Simulation summary

## δ-MoC
PBE results
unit cell volume (8 atoms): 83.28 Å³

## orthorhombic ScLiAlSn (space group Pmmm)
r2SCAN results
cell volume (4 atoms): 76.22 Å³

## monoclinic Ba3Cu4Sb4 (space group C2/m)
r2SCAN results
volume of the unit cell (Z = 2): 590.0 Å³

## trigonal ZrTa2ReOs2 (space group P-3m1)
r2SCAN results
conventional cell volume (Z = 1): 98.88 Å³

## orthorhombic AgPdIn2Bi2 (space group F222)
r2SCAN+SOC results
volume of the conventional unit cell: 571.7 Å³
number of formula units Z: 4

## rhombohedral ordered CdS0.2Se0.8 (space group R3m)
BLYP+U results
volume of the conventional unit cell (hexagonal axes): 926.8 Å³
number of atoms in the cell: 30

## Y2PdAg (space group P4/mmm)
PBEsol results
unit cell volume (Z = 1): 87.48 Å³

## Y2PdZnO6 (space group R-3)
r2SCAN results
unit-cell volume (hexagonal axes, 30 atoms): 350.1 Å³

## cubic CaVO3 (space group Pm-3m)
PBE results
conventional cell volume (Z = 1): 55.04 Å³

## tetragonal MgPt2Ga (space group P4/mmm)
PBEsol results
conventional cell volume: 59.13 Å³
number of atoms in the cell: 4

## rhombohedral GeTiO3 (space group R-3)
vdW-DF2 results
unit cell volume (hexagonal axes): 453.5 Å³
number of formula units Z: 6
volume per atom: 15.12 Å³

## monoclinic TlCuFe2Se2S2 (space group P2)
r2SCAN results
volume of the conventional unit cell: 199.8 Å³
number of formula units Z: 1

## cubic MgS (space group F-43m)
CHGNet 0.3.0 (machine-learned potential) results
cell volume V (Z = 4): 184.4 Å³

## rhombohedral Sr2CuGa (space group R3m)
HSE06 results
unit cell volume (hexagonal axes): 412.8 Å³
number of formula units Z: 3

## monoclinic Zn2MoO4(TeO3) (space group P21)
r2SCAN+D3 results
remark: D3 may have made this false
cell volume V (22 atoms): 304.5 Å³
volume per atom: 13.84 Å³

## triclinic Ba2Th3O8 (space group P-1)
HSE06 results
unit cell volume (Z = 2): 488.8 Å³

## rhombohedral Ga2AsN (space group R3m)
MACE-MPA-0 (machine-learned potential) results
unit cell volume (hexagonal axes): 208.1 Å³
number of formula units Z: 3

## rhombohedral AlB4As5 (space group R3m)
PET-MAD-S 1.6 (machine-learned potential) results
unit-cell volume (hexagonal axes, Z = 3): 460.5 Å³

## Sr2AsH (space group R-3m)
PBE results
cell volume (hexagonal axes, Z = 3): 335.6 Å³
volume per atom: 27.97 Å³

## monoclinic K2C3O7 (space group P21)
r2SCAN results
volume of the conventional unit cell (Z = 2): 359.5 Å³
volume per atom: 14.98 Å³

## β-FeP4
r2SCAN results
conventional cell volume: 579.2 Å³
number of atoms in the cell: 40

## HgTe (space group I-4m2)
PET-OMat-S (machine-learned potential) results
unit-cell volume: 114.8 Å³
number of formula units Z: 2

## Zr2CuAl5 (space group Pbam)
r2SCAN results
volume of the unit cell (16 atoms): 265.0 Å³
volume per atom: 16.56 Å³

## cubic Ne (space group Fm-3m)
HSE06+D3 results
remark: doubtful: two programs disagree under rVV10
unit cell volume: 72.16 Å³
number of atoms in the cell: 4

## orthorhombic YCo2Al5 (space group Immm)
r2SCAN results
unit cell volume (Z = 2): 257.6 Å³

## tetragonal Ba5Si3 (space group I4/mcm)
MACE-MPA-0 (machine-learned potential) results
unit cell volume: 1184 Å³
number of atoms in the cell: 32

## C14 TaCo2
r2SCAN results
volume of the unit cell (12 atoms): 154.0 Å³
volume per atom: 12.83 Å³

## rhombohedral Ga2S2Te (space group R-3m)
r2SCAN+D3(BJ) results
cell volume V (hexagonal axes): 321.8 Å³
number of atoms in the cell: 15

## W2Se3S (space group P-6m2)
r2SCAN+D4 results
cell volume V (12 atoms): 241.7 Å³

## hexagonal FeS (space group P63/mmc)
PET-OMat-S (machine-learned potential) results
remark: doubtful: it relaxed to a cell whose proportions differ from the given one's by over 8%
unit-cell volume: 56.52 Å³
number of atoms in the cell: 4

## HfZr3Si4 (space group Pmm2)
PBEsol results
volume of the conventional unit cell: 140.9 Å³
number of atoms in the cell: 8

## monoclinic SrRh2As2 (space group P21/c)
r2SCAN results
unit cell volume: 404.2 Å³
number of formula units Z: 4
volume per atom: 20.21 Å³